DFT results

At the DFT-HSE06 level, Ti3Co2Ir3 (space group P-62m) shows a calculated band gap of 0.00 eV.
At the DFT-HSE06 level, TiSi3C4 (space group P-4m2) shows a calculated band gap of 1.88 eV.
According to DD-r²SCANH, BeHgZn2Te4 (space group P-4m2) has a calculated band gap of 1.90 eV.
At the DFT-HSE06 level, KCo(SeO4)2 (space group C2/m) shows a calculated band gap of 2.91 eV.